DFT results

We ran r²SCAN on ScPt9Ga2 in P4/mmm and found that its L* (CIELAB colour) is 82, its CIE a* is -3, its b* (CIELAB color) is -4 and its CIELAB chroma C* is 5.

We ran r²SCAN on Ag3TiS4 in I-42m and found that its L* (CIELAB colour) is 58, its CIE a* is -2, its b* (CIELAB color) is -5 and its CIELAB chroma C* is 5.

When MgHf2Zr3 intermetallic in P4/mmm, no. 123 is calculated with r²SCAN, the L* (CIELAB colour) is 81, the CIE a* is 1, the b* (CIELAB color) is 3 and the CIELAB chroma C* is 3.

We ran r²SCAN on ErNi4Cd in F-43m and found that its L* (CIELAB colour) is 82, its CIE a* is 0.00, its b* (CIELAB color) is 14 and its CIELAB chroma C* is 14.

When Mg2CoSi2 (magnesium cobalt silicide) in C2/m, no. 12 is calculated with r²SCAN, the L* (CIELAB colour) is 75, the CIE a* is -1, the b* (CIELAB color) is -2 and the CIELAB chroma C* is 2.

When La3Ir3Si7 in Amm2 is calculated with r²SCAN, the L* (CIELAB colour) is 76, the CIE a* is 2, the b* (CIELAB color) is 5 and the CIELAB chroma C* is 6.

When ScNi5In7 intermetallic in Imm2, no. 44 is calculated with r²SCAN, the L* (CIELAB colour) is 78, the CIE a* is -3, the b* (CIELAB color) is -1 and the CIELAB chroma C* is 3.

When Ca8Zn2Al intermetallic in Immm, no. 71 is calculated with r²SCAN, the L* (CIELAB colour) is 81, the CIE a* is 5, the b* (CIELAB color) is 5 and the CIELAB chroma C* is 7.